Compound; Method; Density [g/cm^3]; ΔE vs. competing phases [meV atom⁻¹]; Cohesion energy [eV per atom]; experiment
cubic perovskite thallium cadmium chloride; r2SCAN+rVV10; 5.16; 55; 2.85; TlCdCl3 (phase not stated): density = 5.31 g/cm³